Formula & Symmetry & Theory & Result \\
\hline
VMoPtNi & Pmmm & HSEsol & volume of the conventional unit cell 51.92 Å³; number of atoms in the cell 4; volume per atom 12.98 Å³ \\
BaK2HfSe3S & P1 & GGA-PBEsol & volume of the conventional unit cell (Z = 1) 255.5 Å³ \\